{"formula": "ZrTiAu", "sg": "Imma", "xc": "HSE06", "calculated Eg [eV]": 0.0}
{"formula": "TiCu2", "sg": "P6/mmm", "xc": "HSE06", "calculated Eg [eV]": 0.0}
{"formula": "InGa4As5", "sg": "Cm", "xc": "HSE12s", "calculated Eg [eV]": 1.2, "experiment": "Ga0.8In0.2As (alloy, F-43m): band gap = 1.13 eV (film, 300 K, direct; epitaxial single crystal on (100) GaAs, n = 1e17-1e18 cm-3, electroreflectance)"}
{"formula": "Na4U3TiN8", "sg": "C2", "xc": "HSE06", "calculated Eg [eV]": 2.4}
{"formula": "Lu2N", "sg": "R-3m", "case": "in the Y2N lattice", "xc": "rVV10", "calculated Eg [eV]": 0.0}
{"formula": "MgIn2Sn", "sg": "P4/mmm", "xc": "HSE06", "calculated Eg [eV]": 0.0}
{"formula": "Sn2S3Se", "sg": "P3m1", "case": "under biaxial strain of +3% in the (0001) plane", "xc": "r2SCAN+rVV10", "calculated Eg [eV]": 1.0}
{"formula": "Ca3Ni4Cu4", "sg": "I-43m", "xc": "r²SCAN", "calculated Eg [eV]": 0.0}